LiAcHf2N4 (#63) by HSE06 => calculated minimum vertical gap between the valence and conduction bands 1.22 eV, calculated band gap with SOC 0.89 eV, calculated SOC-corrected minimum direct gap 1.22 eV
BaCaMgTe3 (Cmcm) by HSE06 => calculated minimum vertical gap between the valence and conduction bands 2.30 eV, calculated band gap with SOC 1.92 eV, calculated SOC-corrected minimum direct gap 2.17 eV
C8H12I2 (#15) by HSE06 => calculated minimum vertical gap between the valence and conduction bands 4.20 eV, calculated band gap with SOC 4.01 eV, calculated SOC-corrected minimum direct gap 4.10 eV
Li4RhO4 (#2) by HSE06 => calculated minimum vertical gap between the valence and conduction bands 1.79 eV
TlRe6Se8Cl3 (#2) by HSE06 => calculated minimum vertical gap between the valence and conduction bands 2.22 eV, calculated band gap with SOC 2.06 eV, calculated SOC-corrected minimum direct gap 2.09 eV
Tl2CdSnBr6 (#146) by r2SCAN+rVV10 => calculated minimum vertical gap between the valence and conduction bands 2.50 eV, calculated band gap with SOC 1.97 eV
Li3RhO4 (C2/m) by HSE06 => calculated minimum vertical gap between the valence and conduction bands 2.13 eV
Ti2IBrCl2 (#31) by HSE06 => calculated minimum vertical gap between the valence and conduction bands 2.71 eV, calculated band gap with SOC 2.57 eV
NpHBr2 (P63/mmc) by HSE06 => calculated minimum vertical gap between the valence and conduction bands 3.27 eV
Mo2CrSi6 (#21) by HSE06 => calculated minimum vertical gap between the valence and conduction bands 0.86 eV, calculated band gap with SOC 0.57 eV
C4H12CoO9 (#9) by HSE06 => calculated minimum vertical gap between the valence and conduction bands 4.06 eV
Fr4Mn3F10 (#139) by HSE06 => calculated minimum vertical gap between the valence and conduction bands 5.26 eV, calculated band gap with SOC 5.16 eV
RbIn4I5 (#87) by HSE06 => calculated minimum vertical gap between the valence and conduction bands 2.16 eV, calculated band gap with SOC 2.09 eV, calculated SOC-corrected minimum direct gap 2.09 eV
YAlSe3 (#6) by HSE06 => calculated minimum vertical gap between the valence and conduction bands 2.48 eV, calculated band gap with SOC 2.37 eV
ScInTe3 (Cmc21) by GW (G0W0 from r2SCAN) => calculated minimum vertical gap between the valence and conduction bands 1.57 eV, quasiparticle renormalization factor Z at the VBM 0.76, Z_CBM 0.74, calculated band gap with SOC 1.22 eV, calculated SOC-corrected minimum direct gap 1.32 eV
BeP2O6 (P21/c) by HSE06 => calculated minimum vertical gap between the valence and conduction bands 8.24 eV, calculated band gap with SOC 8.21 eV
YAtCl2 (#12) by HSE06 => calculated minimum vertical gap between the valence and conduction bands 4.10 eV, calculated band gap with SOC 3.24 eV, calculated SOC-corrected minimum direct gap 3.40 eV
Li6Np2O7 (#2) by r2SCAN => calculated minimum vertical gap between the valence and conduction bands 1.42 eV, calculated band gap with SOC 1.22 eV
K3CdB5O10 (P21/c), on the r2SCAN structure by G0W0 from HSE06 => calculated minimum vertical gap between the valence and conduction bands 7.63 eV
Mg2CrV3O11 (#2) by HSE06 => calculated minimum vertical gap between the valence and conduction bands 3.73 eV
CaMn2O4 (#11) by HSE06 => calculated minimum vertical gap between the valence and conduction bands 3.34 eV
Na2WF6 (#136) by HSE06 => calculated minimum vertical gap between the valence and conduction bands 2.19 eV
K3CeNp2S6 (#12) by HSE06 => calculated minimum vertical gap between the valence and conduction bands 1.75 eV
Cu2O3 (#206) by HSE06 => calculated minimum vertical gap between the valence and conduction bands 0.95 eV